Computed values

compound	symmetry	functional	remark	result
Ba2Mg(BO3)2	R-3m	DFT-HSE06	-	unit cell volume (hexagonal axes, 33 atoms) 412.2 Å³
MgPd3B	I4/mcm	DFT-r2SCAN	-	unit cell volume 283.0 Å³; number of atoms in the cell 20
NbPt4S6Se4	P3m1	rev-vdW-DF2	-	unit cell volume 295.1 Å³; number of formula units Z 1
Co3NiSi8	C2/m	DFT-PBE	-	unit cell volume (Z = 2) 309.4 Å³
Zr2PtS6	P-3m1	r2SCAN+D3(BJ)	-	unit cell volume 191.1 Å³; number of formula units Z 1; volume per atom 21.23 Å³
ordered Ga0.6Al0.4P0.2As0.8	R3m	DFT-r2SCAN	-	unit cell volume (hexagonal axes, 30 atoms) 668.8 Å³
Ba3Bi2O8	R-3m	DFT-r2SCAN	-	unit cell volume (hexagonal axes) 724.6 Å³; number of formula units Z 3
1T-HfSe2	-	rev-vdW-DF2	-	unit cell volume 74.46 Å³; number of formula units Z 1
Zn2TiGeO6	R3	rigid-ion Morse (force field)	-	unit cell volume (hexagonal axes) 301.2 Å³; number of formula units Z 3; volume per atom 10.04 Å³
Ba2SrH3O3Br3	R3	DFT-r2SCAN	-	unit cell volume (hexagonal axes) 763.8 Å³; number of formula units Z 3
K2Ni3Se4	Fddd	r2SCAN+rVV10	-	unit cell volume (72 atoms) 1619 Å³; volume per atom 22.49 Å³
monoclinic Li2ZrO3	C2/c	HSEsol	-	unit cell volume (24 atoms) 236.4 Å³
CaHfO2(OH)2	P2_12_12	r2SCAN+rVV10	-	unit cell volume (16 atoms) 169.6 Å³
ZnGeIn4O8	R3m	SevenNet-l3i5 (machine-learned potential)	-	unit cell volume (hexagonal axes, Z = 3) 578.1 Å³
Li3Cd	Fm-3m	revPBE+D3(BJ)	-	unit cell volume 254.1 Å³; number of atoms in the cell 16; volume per atom 15.88 Å³
Mg5ZnO6	P31m	r2SCAN+D3(BJ)	-	unit cell volume (Z = 1) 139.6 Å³; volume per atom 11.64 Å³
Sc5Co4In	P4/mmm	DFT-PBEsol	-	unit cell volume 160.1 Å³; number of formula units Z 1
Sr4HfV3O12	Pnnm	r2SCAN+U	-	unit cell volume 483.6 Å³; number of atoms in the cell 40
NaAgCl2	P3m1	MACE-MPA-0 (machine-learned potential)	-	unit cell volume (Z = 1) 116.9 Å³
BiZn8Ga15Ge8N32	I-4	r2SCANh	-	unit cell volume (128 atoms) 1472 Å³
LaMnFePb2	I-4m2	DFT-r2SCAN	not the ground state	unit cell volume 246.6 Å³; number of atoms in the cell 10; volume per atom 24.66 Å³
GdCoGe3	Fmm2	HISS	-	unit cell volume (20 atoms) 343.6 Å³
V2Ru	C2/m	DFT-r2SCAN	-	unit cell volume (Z = 2) 79.19 Å³
Rb2Bi4Se7	P2_1/m	DFT-r2SCAN	-	unit cell volume (26 atoms) 848.4 Å³
NiBi2	C2/m	r2SCAN+rVV10	-	unit cell volume 281.8 Å³; number of atoms in the cell 12; volume per atom 23.48 Å³
Sr2AsCl	R-3m	vdW-DF2	-	unit cell volume (hexagonal axes, Z = 3) 396.7 Å³
ordered Mg0.5Zn0.5O	Pmc2_1	DFT-PBEsol	-	unit cell volume 94.62 Å³; number of atoms in the cell 8
Cs10LiCu4Nb4AsTe20	C2	r2SCAN+rVV10	-	unit cell volume 2998 Å³; number of atoms in the cell 80
CsTi4Ta6In4	P4/mmm	DFT-PBEsol	-	unit cell volume (Z = 1) 347.4 Å³
CaHgF3	R3c	PET-MAD-S 1.6 (machine-learned potential)	-	unit cell volume (hexagonal axes) 495.6 Å³; number of formula units Z 6; volume per atom 16.52 Å³
ScAlGe	Cmcm	PET-MAD-S 1.6 (machine-learned potential)	-	unit cell volume (Z = 4) 214.5 Å³; volume per atom 17.88 Å³
BaMg2Hg3O6	C2/m	DFT-r2SCAN	-	unit cell volume 384.6 Å³; number of atoms in the cell 24